DFT results

chromium thiobromide (#59), temperature: 600 K by r²SCAN+rVV10 → phononic part of the thermal conductivity 4.7 W/m·K, isotopically pure lattice thermal conductivity 4.7 W/m·K, lattice thermal conductivity including grain-boundary scattering (100 nm grains) 3.7 W/m·K, lattice component of thermal diffusivity 2.6 mm²/s, CV 1.82 MJ/(m³ K), anharmonic phonon linewidth as a percentage of phonon frequency (weighted by heat capacity) 1.8
NaCsTe (#129), temperature: 300 K by r²SCAN+rVV10 → lattice thermal conductivity (κl) along [100] 1.5 W/m·K, b-axis lattice thermal conductivity 1.5 W/m·K, phonon thermal conductivity parallel to c 0.85 W/m·K